Simulation summary

Crystal	Method	ρ$_{ph}$(300 K) with SOC [μΩ-cm]	Electron mean free path λ at 300 K (with SOC) [nm]
antifluorite Ir$_2$P	phonons alone in PBEsol, at 300 K, with spin-orbit coupling	6.06	15.9